{"formula": "rhombohedral Bi₂MgTe₄", "sg": "R-3m, rhombohedral", "xc": "r2SCAN+rVV10", "single-layer ionization energy (IE) [eV]": 5.41, "electron affinity of an isolated layer [eV]": 3.95, "out-of-plane distance between a layer's outermost nuclei [Å]": 10.89, "monolayer strain on release from the crystal [%]": 0.0, "basal spacing of the crystal [Å]": 14.17, "minimum interlayer atom–atom distance [Å]": 4.12}